Computed values

crystal  space group  theory  result  observed
sodium aluminum chromium fluoride (NaAlCrF6)  Imma  r2SCAN+U  a-axis hole mass m_h,a 7.8 m₀; hole effective mass along the b axis 42 m₀  -
Pb2V3O9  P1  r2SCAN+U  hole effective mass along a direction 6° from [101] 13 m₀; hole effective mass along a direction 26° from [11−1] 43 m₀  -
Li8GeO6  P63cm  r2SCAN  m* of holes parallel to the (001) plane 5.0 m₀; hole effective mass along [001] 20 m₀  -
potassium sodium thallium iodide (KNa2TlI4)  P2/m  r2SCAN+rVV10  effective hole mass along a direction tilted 16° from the normal to the a–b plane 0.61 m₀; hole effective mass along the b axis 2.5 m₀; effective hole mass along a direction 16° from the a axis 5.1 m₀  -
lithium gadolinium selenide (LiGdSe2)  R-3m  r2SCAN  m* of holes parallel to the (001) plane 2.0 m₀; hole effective mass along [001] 0.39 m₀  -
InP  P42/mnm  r2SCAN+rVV10  m* of holes parallel to the (001) plane 0.62 m₀; hole effective mass along [001] 0.98 m₀  InP (F-43m): hole mass 0.64 m_e (weighted average); InP (zincblende, F-43m): hole mass 0.6 m_e
CsRb2Sb2Br9  P-3m1  r2SCAN+rVV10  m* of holes parallel to the (001) plane 2.0 m₀; hole effective mass along [001] 0.37 m₀  -
sodium samarium bismuth selenide (Na2SmBiSe4)  P2/m  r2SCAN+rVV10  effective hole mass along a direction 11° from the a axis 0.24 m₀; effective hole mass along a direction tilted 11° from the normal to the a–b plane 1.0 m₀; hole effective mass along the b axis 1.2 m₀  -
NaYSiS4  P21/m  r2SCAN  hole effective mass along the b axis 0.41 m₀; effective hole mass along a direction tilted 4° from the normal to the a–b plane 2.8 m₀; effective hole mass along a direction 4° from the a axis 3.9 m₀  -
C20H28N6O6S2  P-1  r2SCAN+rVV10  hole effective mass along the b axis 4.8 m₀; m* of holes at 15° from the normal to (100) 14 m₀  -
RaSrCrAmO6  C2/c  r2SCAN+U  hole effective mass along [001] 2.3 m₀; hole effective mass along the b axis 2.9 m₀; a-axis hole mass m_h,a 3.1 m₀  -
manganese indium aluminum telluride (MnInAlTe4)  I-4  r2SCAN+rVV10  m* of holes parallel to the (001) plane 1.8 m₀; hole effective mass along [001] 1.3 m₀  -
cesium rubidium cadmium fluoride (Cs2RbCd2F7)  I4/mmm  r2SCAN  m* of holes parallel to the (001) plane 1.4 m₀  -
gold aluminum sulfide (AuAlS2)  Ibam  r2SCAN+rVV10  hole effective mass along [001] 0.15 m₀; hole effective mass along the b axis 0.64 m₀; a-axis hole mass m_h,a 0.76 m₀  -
strontium zinc titanium oxide (SrZn2Ti2O7)  Imm2  r2SCAN  a-axis hole mass m_h,a 1.8 m₀; hole effective mass along the b axis 24 m₀  -
BeGeAsP  Cc  r2SCAN  effective mass of holes at 17° to the c-axis 0.15 m₀; hole effective mass along the b axis 0.55 m₀; m* of holes at 17° from the normal to (100) 0.98 m₀  -
bismuth chromium tantalum oxide (BiCrTaO6)  Cmm2  r2SCAN+U  hole effective mass along the b axis 0.60 m₀; hole effective mass along [001] 3.1 m₀; a-axis hole mass m_h,a 8.5 m₀  -
AgCuPO4  I-4  r2SCAN  m* of holes parallel to the (001) plane 4.5 m₀; hole effective mass along [001] 11 m₀  -
C12H24N3O12Sm  R3  r2SCAN+rVV10  m* of holes parallel to the (001) plane 29 m₀; hole effective mass along [001] 7.9 m₀  -
C18H15NO4  P-1  r2SCAN+rVV10  hole effective mass at 4° from the b axis 3.9 m₀; effective hole mass along a direction 6° from the a axis 10 m₀  -
orthorhombic Li3AlF6  -  r2SCAN  hole effective mass along the b axis 3.7 m₀; hole effective mass along [001] 15 m₀; a-axis hole mass m_h,a 17 m₀  -
magnesium manganese titanium oxide (MgMn3TiO8)  Cm  r2SCAN+U  hole effective mass along the b axis 3.4 m₀; hole effective mass along a direction 27° from [101] 8.9 m₀  -
C6H14CuN4O12  P-1  r2SCAN+rVV10  hole effective mass along a direction 9° from [01−1] 14 m₀  -
C11H11NO3S2  P-1  r2SCAN+rVV10  m* of holes at 26° from the normal to (100) 12 m₀; hole effective mass along a direction 15° from [111] 31 m₀  -